{"formula": "CsInTe2", "sg": "C2/c", "xc": "GGA-PBEsol", "calculated direct band gap [eV]": 1.42}
{"formula": "In6 S2 Se3", "sg": "#166", "case": "at T = 300 K", "xc": "r2SCAN+rVV10", "wavenumber below which vibrational modes carry 50% of the heat current [cm⁻¹]": 39, "wavenumber below which vibrational modes carry 90% of the heat current [cm⁻¹]": 105}
{"formula": "ordered InAs0.5P0.5", "sg": "#115", "xc": "r2SCAN+rVV10", "average on-site force constant of In [N/m]": 137, "average on-site force constant of As [N/m]": 161, "average on-site force constant of P [N/m]": 159}
{"formula": "Mg3Co8Ni12B6", "sg": "Fm-3m", "xc": "r²SCAN", "volume per atom [Å3/atom]": 10.0}
{"formula": "Al0.0625Ga0.9375P0.1875Sb0.8125/MgSe on AlP0.25Sb0.75(110)", "xc": "HSE06 + spin-orbit coupling", "VBO (Al0.0625Ga0.9375P0.1875Sb0.8125 − MgSe) [eV]": 2.471, "calculated Eg(Al0.0625Ga0.9375P0.1875Sb0.8125) [eV]": 0.787, "calculated Eg(MgSe) [eV]": 3.433}
{"formula": "MgZn2Cl6 (magnesium zinc chloride)", "sg": "#12", "xc": "G0W0+BSE", "EB of the lowest-lying direct exciton [eV]": 1.034, "BSE refractive index at 589 nm": 1.905}
{"formula": "Ag13Zn3", "sg": "Amm2", "xc": "r²SCAN", "avg. Bader vol. (Ag) [Å3]": 17.3, "avg. Bader vol. (Zn) [Å3]": 13.9}
{"formula": "Sc3 Se1 Te3", "sg": "#214", "xc": "r2SCAN+rVV10", "remark": "metallic, and in good metals electrons carry most of the heat", "bulk modulus divided by modulus of rigidity": 1.43, "longitudinal wave velocity [km s⁻¹]": 4.35, "shear wave velocity [km s⁻¹]": 2.61, "average elastic wave velocity vm [km s⁻¹]": 2.89, "Debye temperature TD [K]": 289, "amorphous limit of the lattice thermal conductivity [W/m·K]": 0.60}
{"formula": "Ag15In4Sn intermetallic", "sg": "#123", "xc": "r²SCAN", "absorptive part ε2 of the interband dielectric function averaged from 800 to 2500 nm": 27}
{"formula": "cubic CdSe(100)/zinc-blende AlSb(100) heterostructure, fit 2", "xc": "r2SCAN+rVV10 with dielectric-dependent hybrid r2SCAN band edges", "VBO (CdSe − AlSb) [eV]": -0.98}
{"formula": "Cd2ZrF8 (cadmium zirconium fluoride)", "sg": "#121", "xc": "HSE06", "calculated direct band gap [eV]": 7.34, "calculated band gap with SOC [eV]": 6.85}
{"formula": "PdPtTe3 (palladium platinum telluride)", "sg": "#166", "xc": "r2SCAN+rVV10", "R at λ = 450 nm [%]": 59, "R at λ = 550 nm [%]": 68, "R at λ = 633 nm [%]": 68, "R at λ = 650 nm [%]": 67}
{"formula": "Ag1 In1 S1 Se1", "sg": "#24", "case": "p-type carriers", "xc": "r2SCAN + spin-orbit coupling", "remark": "The undoped crystal's own electrons and holes change the coefficient by 10 μV/K or more up to 10¹⁸ per cm³ at 600 K and up to 10¹⁹ at 900 K, and the second set's often at heavier doping and lower temperature too. Those values, of which some even have their sign reversed, hang on the gap, and on giving electrons and holes the same relaxation time. r2SCAN usually makes a gap too narrow. HSE06 gives these bands a gap of 1.23 eV", "thermopower at 900 K for a doping level of 1e+18 cm⁻³ [μV/K]": -79, "thermopower at 900 K for a doping level of 1e+19 cm⁻³ [μV/K]": 483, "thermopower at 900 K for a doping level of 1e+20 cm⁻³ [μV/K]": 327, "thermopower at 900 K for a doping level of 1e+21 cm⁻³ [μV/K]": 162}
{"formula": "YCuSe2 (yttrium copper selenide)", "sg": "#12", "case": "yttrium self-interstitial", "xc": "r2SCAN with HSE06 band edges", "remark": "further charges may be stable", "ZPL energy for electron capture by the +3 charge state [eV]": 1.15, "reorganization energy for electron capture by the q = +3 defect [eV]": 0.25, "average vibrational quantum for electron capture by a centre of charge +3 [meV]": 16, "classical energy barrier to non-radiative electron capture by the defect in charge state +3 [eV]": 0.82, "PL band maximum ħω_max for radiative capture of a CBM electron in charge state +3 [eV]": 0.90, "emission bandwidth at 300 K for electron capture by a center of charge +3 [eV]": 0.27}
{"formula": "BaAl2Sn3 intermetallic", "sg": "#191", "xc": "r²SCAN", "remark": "doubtful", "DOS within ~0.2 eV of EF [states/eV per atom]": 0.451}
{"formula": "Sc11Ag4Zn9", "sg": "Cmmm", "xc": "r²SCAN", "Vzz(Ag) [×10²¹ V/m²]": 4.64, "ηQ(Ag)": 0.76}
{"formula": "Sc2Pd7Au3 intermetallic", "sg": "#69", "xc": "r²SCAN", "C_abs/V of a small sphere in water (400–700 nm) [μm²/μm³]": 13, "C_abs/V of a small sphere in water (700–1350 nm) [μm²/μm³]": 4.7}
{"formula": "hexagonal trirubidium antimonide", "xc": "HSE06 + spin-orbit coupling", "intrinsic σ/τ along the a axis at 600 K [×10¹⁸ per Ω m s]": 0.044, "intrinsic σ/τ along the a axis at 900 K [×10¹⁸ per Ω m s]": 0.46, "σc/τ (undoped, 600 K) [×10¹⁸ per Ω m s]": 0.058, "σc/τ (undoped, 900 K) [×10¹⁸ per Ω m s]": 0.60}
{"formula": "ordered Ag2ZnIn0.5Ga0.5", "sg": "#65", "case": "uniaxial strain ∥ [001]: +0.75%", "xc": "r²SCAN", "first-shell Zn bond distance (max.) [Å]": 2.981, "average transverse strain [%]": -0.280}
{"formula": "Co1 La3 S7 Si1", "sg": "#173", "xc": "r2SCAN and HSE06", "maximum longitudinal piezoelectric coefficient e33* [C m⁻²]": 0.91, "maximum longitudinal piezoelectric coefficient d33* [pC/N]": 16.3, "highest piezoelectric d constant for shear deformation [pC/N]": 19.5, "magnitude of the hydrostatic piezoelectric coefficient dh [pC/N]": 0.6, "maximum g33 over all directions [mV m/N]": 86.0, "maximum piezoelectric coupling k² for the thickness mode [%]": 4.5}
{"formula": "glaserite-type K3YV2O8", "xc": "GW (G0W0@r2SCAN)", "calculated E_gap [eV]": 6.03}
{"formula": "SrWN3 (strontium tungsten nitride)", "sg": "#12", "case": "at T = 600 K", "xc": "r²SCAN", "a-axis phonon thermal conductivity κph [W/m·K]": 2.7, "phonon thermal conductivity along b [W/m·K]": 5.3, "LTC along the c-axis [W/m·K]": 3.8}
{"formula": "Al1 Cd1 S1 Sb1", "sg": "#160", "xc": "r2SCAN + spin-orbit coupling", "remark": "The undoped crystal's own electrons and holes change the coefficient by 10 μV/K or more up to 10¹⁸ per cm³ at 600 K and up to 10¹⁹ at 900 K, and the second set's often at heavier doping and lower temperature too. Those values hang on the gap, and on giving electrons and holes the same relaxation time. r2SCAN usually makes a gap too narrow. HSE06 gives these bands a gap of 0.83 eV", "300 K conductivity-to-relaxation-time ratio (undoped) [×10¹⁸ per Ω m s]": 6.6e-05, "600 K conductivity-to-relaxation-time ratio (undoped) [×10¹⁸ per Ω m s]": 0.022, "900 K conductivity-to-relaxation-time ratio (undoped) [×10¹⁸ per Ω m s]": 0.19}
{"formula": "SrCaZnAs2 (strontium calcium zinc arsenide)", "sg": "#36", "case": "at T = 300 K", "xc": "r2SCAN+rVV10", "a-axis phonon thermal conductivity κph [W/m·K]": 3.5, "phonon thermal conductivity along b [W/m·K]": 1.9, "LTC along the c-axis [W/m·K]": 2.4}
{"formula": "Ru(10-11)/ML MoSi2N4", "xc": "r2SCAN+rVV10", "unrelaxed W_sep [J/m2]": 0.627, "sheet-to-surface distance [Å]": 2.51, "contact work function [eV]": 5.10, "change in E_vac after adding the 2D layer [eV]": -1.54}
{"formula": "As1 Sc2 Te1", "sg": "#194", "case": "-1% isotropic strain within the (0001) plane", "xc": "r²SCAN", "remark": "without LO-TO splitting", "top zone-centre optical mode [cm⁻¹]": 268}
{"formula": "LaMg5Rh2 intermetallic", "sg": "#71", "xc": "r²SCAN", "formation energy per atom [eV atom⁻¹]": -0.40}
{"formula": "Ba3In2O6", "sg": "I4/mmm", "case": "interstitial H", "xc": "HSE06", "transition level ε(+/-) measured from the VBM [eV]": 1.98, "transition level ε(+/-) measured down from the CBM [eV]": 0.12}
{"formula": "La3CoBi", "sg": "Pnma", "xc": "r2SCAN+rVV10", "Vzz(Co) [×10²¹ V/m²]": 13.9, "ηQ(Co)": 0.29, "absolute value of the nuclear quadrupole coupling constant of cobalt [MHz]": 141, "highest NQR transition frequency for Co [MHz]": 30.1, "Vzz(Bi) [×10²¹ V/m²]": -7.62, "ηQ(Bi)": 0.36}
{"formula": "Mn2TiO6 (manganese titanium oxide)", "sg": "#162", "xc": "r2SCAN+U", "bulk modulus divided by modulus of rigidity": 1.76, "longitudinal wave velocity [km s⁻¹]": 9.31, "shear wave velocity [km s⁻¹]": 5.29, "average elastic wave velocity vm [km s⁻¹]": 5.88, "Debye temperature TD [K]": 827, "amorphous limit of the lattice thermal conductivity [W/m·K]": 2.5}
{"formula": "NdRh3Si2 (neodymium rhodium silicide)", "sg": "#74", "xc": "r²SCAN", "C11 [GPa]": 367, "C12 [GPa]": 108, "C13 [GPa]": 122, "C22 [GPa]": 319, "C23 [GPa]": 93.6, "C33 [GPa]": 319}
{"formula": "ordered Cd0.75Hg0.25Te", "sg": "#160", "xc": "LDA", "lowest optical phonon frequency at Γ (imaginary shown as negative) [cm⁻¹]": 20.41}